Formula	Symmetry	Method	Volume after relaxation with a machine learning potential [A^3/atom]	Formation energy from a machine learning potential at its own optimized geometries [eV atom⁻¹]	Machine-learned force field energy above the hull of competing phases at MLFF-optimised geometries [meV per atom]
orthorhombic AuO	Pbam, #55	the learned potential PET-MAD, at its own relaxed structure and not DFT's	16.91	-0.066	57